DFT results

RbErS2 (space group R-3m), electrons
functional: HSE
Seebeck coefficient at 600 K (doping 1e+18 per cm³): -616 μV/K
Seebeck coefficient at 600 K (doping 1e+19 per cm³): -418 μV/K
Seebeck coefficient at 600 K (doping 1e+20 per cm³): -226 μV/K
Seebeck coefficient at 600 K (doping 1e+21 per cm³): -78 μV/K

ScMg2Pd (space group F-43m)
functional: r²SCAN
formation energy: -0.40 eV/atom

Th5CSb3 (10-10) surface (space group P6_3/mcm)
functional: r²SCAN
surface energy: 0.97 J/m2

Ag5Al4 (space group C2/m)
functional: r²SCAN
states at the Fermi level: 0.26 per eV per atom

monoclinic strontium iron tungstate
functional: r2SCAN+U
net magnetic moment: 0.00 μB/atom

Tl2LiIrCl6 (space group I4/m)
functional: HSE
elastic constant C13: 22.35 GPa
elastic constant C33: 23.77 GPa
elastic constant C44: 7.64 GPa
Poisson's ratio (Hill average): 0.374
longitudinal speed of sound in a polycrystal: 2.460 km/s
transverse speed of sound in a polycrystal: 1.102 km/s

amorphous Hf95Zr5 oxide
functional: r2SCAN+rVV10
remark: a learned potential made the glass; this method failed its lab check; its conductivities tend to be low
Allen-Feldman thermal conductivity (600 K): 1.03 W/(m K)

ScAlF6 (space group Fm-3m)
functional: r2SCAN+D3(BJ)
static dielectric constant: 5.7

C2/m Sr2Ru3O10(110) on P63/mmc MoTe2(0001)
functional: r2SCAN+rVV10
remark: this method failed a lab check: work of separation
work of separation: 0.372 J/m²

AgInZrTe4 (space group P1)
functional: r2SCAN+rVV10
formation energy: -0.59 eV/atom

CrRuZn (space group I4mm)
functional: r²SCAN
absorption of a small sphere in water (400 to 700 nm): 9.4 μm²/μm³
absorption of a small sphere in water (700 to 1350 nm): 3.4 μm²/μm³

H-type lanthanum disilicate, -0.75% uniaxial strain along [010]
functional: AM05
calculated band gap: 4.75 eV

Ba5Au4Zn (space group P4/mmm)
functional: r²SCAN
interband ε2 (0.5 eV): 26
interband ε2 (0.75 eV): 7.9
interband ε2 (1 eV): 7.0
interband ε2 (1.25 eV): 8.3
interband ε2 (1.5 eV): 8.6
interband ε2 (2 eV): 5.9

AgZn2AlS4 (space group I-42m)
functional: ensemble Monte Carlo (on r2SCAN's valleys corrected by HSE06)
fall of the electrons' velocity between the field of its maximum and twice that field: 35 %
maximum drift velocity of electrons: 1.78 10⁷ cm/s
mean velocity of electrons over their first 50 nm at 100 kV/cm: 1.90 10⁷ cm/s
drift velocity of electrons at 100 kV/cm: 1.67 10⁷ cm/s

Ag2NiRhF8 (space group P2/m)
functional: r²SCAN
calculated band gap: 0.00 eV

MgZn2O3 (space group Imm2), Al on Zn's site, in the growth that favours it most
functional: r2SCAN with HSE06 band edges
remark: further charges may be stable
formation energy with Fermi level in mid gap: -0.92 eV